Within DFT (r2SCAN), VCdO3Cl [Pnma, orthorhombic] (evaluated at temperature T = 300 K) is found to have a median speed (heat carriers along the worst direction) of 1.7 km/s and a median lifetime (heat carriers along the worst direction) of 9.3 ps.